Computed values

InAsS4 (space group I-4) | GGA-PBEsol | shear modulus (Hill average) 10.36 GPa | Young's modulus (Hill average) 26.02 GPa | elastic constant C11 29.40 GPa | elastic constant C12 4.40 GPa | elastic constant C13 17.67 GPa
C15 YCo₂ | GGA-PBEsol | electron phonon coupling lambda (carriers by spin, minority) 0.56 | transport electron phonon coupling (carriers by spin, minority) 0.60